Na3CrRh2Se6 (C2/m) by r2SCAN → volume of the unit cell 491.3 Å³, number of formula units Z 2
KCuScF6 (C2) by r2SCAN+U → volume of the unit cell (18 atoms) 288.0 Å³, volume per atom 16.00 Å³
kotulskite (PdTe) (P63/mmc) by rev-vdW-DF2 → volume of the unit cell 89.30 Å³, number of atoms in the cell 4, volume per atom 22.32 Å³
hexagonal La2O3 by PBE+D3(BJ) → volume of the unit cell 82.38 Å³, number of atoms in the cell 5, volume per atom 16.48 Å³
HgSe (Cm) by r2SCAN → unit cell volume 356.6 Å³, number of formula units Z 6
PbB2O3F2 (P31m) by r2SCAN+rVV10 → unit cell volume (8 atoms) 81.89 Å³, volume per atom 10.24 Å³
Sc6TeSe3S2 (C2/m) by r2SCAN → unit cell volume 488.6 Å³, number of atoms in the cell 24
B19 MoPt by LDA → volume of the unit cell (Z = 2) 58.72 Å³